When Mn5Fe (Cmmm) is calculated with r²SCAN, the bulk modulus B0 is 81 GPa. We ran SevenNet-0 (machine-learned potential) on rhombohedral V2CAl (R-3m, no. 166) and found that its bulk modulus B0 is 171 GPa. Measurements on V2CAl (P63/mmc) find a bulk modulus of 152 GPa (sound velocities). We ran r²SCAN on B20 RhGe and found that its bulk modulus B0 is 97 GPa. We ran WC on Li3ClI2 (Imm2) and found that its bulk modulus B0 is 19 GPa. When rhombohedral GdLi2IO6 (R-3, no. 148) is calculated with r²SCAN, the bulk modulus B0 is 112 GPa. We ran r²SCAN on trigonal CuLaS2 (P3m1, no. 156) and found that its bulk modulus B0 is 67 GPa. We ran r²SCAN on rhombohedral Zr4ScS8 (R-3m, no. 166) and found that its bulk modulus B0 is 66 GPa. We ran r²SCAN on orthorhombic TiZrMg (Cmcm, no. 63) and found that its bulk modulus B0 is 69 GPa. When monoclinic BiLaSr2O6 (P21/c, no. 14) is calculated with r²SCAN, the bulk modulus B0 is 117 GPa. We ran PET-OMat-S+D3(BJ) (machine-learned potential) on monoclinic GaAlIn2SSe3 (Cm, no. 8) and found that its bulk modulus B0 is 30 GPa. When hexagonal Hf3AlN2 (P63/mmc, no. 194) is calculated with r²SCAN, the bulk modulus B0 is 193 GPa. We ran r²SCAN on hexagonal Fe3Mo4 (P6/mmm, no. 191) and found that its bulk modulus B0 is 218 GPa.